Compound, Symmetry, System, Theory, Lattice parameter a [Å], Cell parameter along the b axis [Å], c lattice constant [Å], Mass density [g/cm^3], Mean NN distance [Å], Minimum first-shell distance around Pb [Å]
CaPb2SnTe4, No. 10, +1.2% strain applied along the [001] axis, HSE06 hybrid DFT, 7.871, 4.546, 8.008, 6.660, 3.212, 3.262